First-principles data

According to HSE06+D3, a freestanding sheet of zirconium platinum sulfide ZrPt2S6 [C2/m, No. 12] (2 ML) has a cleavage energy Ecl of 0.30 J/m2. At the r²SCAN+D3(BJ) level, a freestanding sheet of HfSSe [C2/c, No. 15] (1 ML) shows a cleavage energy Ecl of 0.33 J/m2. At the r²SCAN+rVV10 level, a freestanding sheet of CdI2O2Pb2 [C2/m, No. 12] (2 ML) shows a cleavage energy Ecl of 0.37 J/m2. At the PET-OMat-S+D3(BJ) (machine-learned potential) level, a sheet of BiSb3Te6 [Pm] (1 layer) shows a cleavage energy Ecl of 0.38 J/m2. According to r²SCAN+rVV10, a sheet of WMoO6 [Pm] (1 layer) has a cleavage energy Ecl of 0.43 J/m2. According to HSE06+D3, a freestanding sheet of O5PV [P4/nmm, No. 129] (2 ML) has a cleavage energy Ecl of 0.28 J/m2. According to r²SCAN+D3(BJ), a sheet of TeSe2 [R-3m] (1 layer) has a cleavage energy Ecl of 0.34 J/m2. At the rVV10 level, a freestanding sheet of GaGeSe [R-3m, No. 166] (1 ML) shows a cleavage energy Ecl of 0.33 J/m2.